DFT results

Calculations on Li₇Lu₇Cd₂O₁₆ [Cm] with HSE06 yield a total magnetic moment of 0.00 μB/formula unit.
With AM05, we obtain for MnCo₂Al [Fm3̄m] a total magnetic moment of 4.03 μB/formula unit.
Calculations on SmCuO2 [R-3m] with r2SCAN+U (remark: 4f moments left out) yield a total magnetic moment of 0.00 μB/formula unit.
With r²SCAN, we obtain for Ti₆PbBi [Pm3̄] a total magnetic moment of 5.93 μB/formula unit.